Crystal & Space group & System & Method & Remark & Result \\
\hline
monoclinic Ag$_2$InO$_4$Ti & C2/m, monoclinic & - & N12 & not the ground state; doubtful: it includes the strain energy of another functional's geometry & formation energy -1.39 eV per atom \\
orthorhombic scandium tantalate (ScTaO$_4$) & Pnc2, orthorhombic & Ta$_{Sc}$, under the most favorable growth conditions for the defect & r2SCAN with HSE06 band edges & further charges may be stable & formation energy with Fermi level at valence band top (charge +2) -8.09 eV; formation energy with Fermi level at valence band top (charge +1) -3.78 eV; formation energy with Fermi level at valence band top (charge 0) 1.19 eV; formation energy with Fermi level at valence band top (charge -1) 5.96 eV; formation energy with Fermi level at valence band top (charge -2) 10.87 eV \\
rhombohedral LiO$_6$Ti$_3$ & R3, rhombohedral & - & LDA & - & density of states within about 0.4 eV of the Fermi level 0.480 states/eV per atom; largest spin moment on one atom 0.009 μB \\
trigonal BiCaO$_6$Pu & P$\bar{3}$1c, trigonal & - & HSE06 & - & calculated band gap 2.70 eV \\
trigonal CaSe$_3$Sn$_2$ & P$\bar{3}$m1, trigonal & - & PBEsol & - & volume 26.5 Å³ per atom \\
tetragonal RuTa$_6$V & I4/mmm, tetragonal & - & PBEsol & - & density of states within about 0.2 eV of the Fermi level 0.934 states/eV per atom \\
orthorhombic Ba$_3$Ga$_2$Pb$_2$ & Immm, orthorhombic & - & r²SCAN & - & states at Fermi level with spin-orbit coupling 0.33 per eV per atom \\
monoclinic CrCs$_2$NaO$_4$ & P2$_1$, monoclinic & - & r2SCAN+U & - & magnetic moment 0.12 μB per atom \\
orthorhombic ordered K$_{0.25}$Rb$_{0.25}$Li$_{0.5}$I & Amm2, orthorhombic & - & PBEsol & doubtful: the cell and its end members may not have kept one structure & energy of mixing from RbLiI2 and KLiI2 in the Cmcm structure 0.940 meV/atom \\
rhombohedral C$_4$HfNb$_2$Sc & R3m, rhombohedral & - & r²SCAN & - & resistivity times mean free path along worst axis 18.4 ×10⁻¹⁶ Ω m² \\
monoclinic chromium(II) iodide (CrI$_2$) & C2/m, monoclinic & - & r2SCAN+U+rVV10 and HSE06 & - & static dielectric constant 6.9 \\
orthorhombic GeMnO$_4$Zn & Pnma, orthorhombic & - & r2SCAN+U & - & bulk modulus 128 GPa \\
RuTeSe & P213 & - & HSE06 & - & calculated least direct gap 1.34 eV; calculated band gap with spin-orbit coupling 1.08 eV \\
rhombohedral Ba$_2$O$_6$PtSn & R$\bar{3}$m, rhombohedral & - & r²SCAN & - & energy above hull 64 meV/atom; cohesive energy 5.04 eV/atom; density 7.79 g/cm³; formation energy with spin-orbit coupling -2.046 eV/atom \\
Chevrel-phase Mo$_6$S$_8$Tb & - & - & r²SCAN & - & colour CIELAB (L*) 73; colour CIELAB (a*) -1; colour CIELAB (b*) 5; colour CIELAB (C*) 5 \\
orthorhombic Mo$_5$Nb$_7$ & Cmmm, orthorhombic & - & r²SCAN & - & unscreened plasma energy of free electrons 7.42 eV; least unscreened plasma energy over polarisations 6.60 eV; lowest plasmon 11.01 eV; plasmonic quality −ε1/ε2 at 633 nm 0.12; sunlight absorbed by an opaque piece 32 %; daylight through a 10 nm film 15 % \\
amorphous 42.7La$_2$O$_3$-16.2Nb$_2$O$_5$-29.1SiO$_2$-12Bi$_2$O$_3$ (mol%) & - & - & r2SCAN+rVV10 & a learned potential made the glass & Cahill-Pohl minimum thermal conductivity at 300 K 0.72 W/(m K); Cahill-Pohl minimum thermal conductivity at high temperature 0.77 W/(m K); longitudinal speed of sound 4.26 km/s; transverse speed of sound 2.14 km/s \\
cubic AlHfLiNi & F$\bar{4}$3m, cubic & - & HSE06 & - & calculated least direct gap 1.62 eV; calculated band gap with spin-orbit coupling 1.00 eV \\
trigonal MgCl$_2$(0001) grown on hexagonal InN(0001)B, coincidence cell 2 & - & - & r2SCAN+rVV10 & - & work of separation 0.265 J/m²; shortest distance across 3.51 Å \\
orthorhombic CuLa$_2$N$_3$ & Immm, orthorhombic & +1.2% equibiaxial strain in (100) & r²SCAN & - & volume 15.3 Å³ per atom \\
orthorhombic ordered Cs$_{0.2}$Rb$_{0.8}$I & Immm, orthorhombic & - & r2SCAN+rVV10 & - & electrons per atom (filled shells, Cs 5p) 6.0; band centre from the valence band top (filled shells, Cs 5p) -6.77 eV; electrons per atom (filled shells, Rb 4p) 6.0; band centre from the valence band top (filled shells, Rb 4p) -9.41 eV; electrons per atom (filled shells, I 5p) 5.8; band centre from the valence band top (filled shells, I 5p) -0.43 eV \\
orthorhombic BaMoN$_2$O & C222$_1$, orthorhombic & - & r²SCAN & - & volume 14.4 Å³ per atom \\
ZrBi & Cmcm & - & vdW-DF-cx & - & magnetic moment 0.00 μB per atom \\
orthorhombic Rh$_5$Zr$_3$ & Cmcm, orthorhombic & - & r²SCAN & - & states at the Fermi level per eV per atom of its element (Zr 4d) 0.25; states at the Fermi level per eV per atom of its element (Rh 4d) 0.33 \\